First-principles data

Formula & Symmetry & Method & Relative contribution of one type of magnetic ion to the states at the poorer band edge (DMFT) [%] \\
\hline
CaFeF5 & P21/c, no. 14 & PBEsol+DMFT at 600 K & 60 \\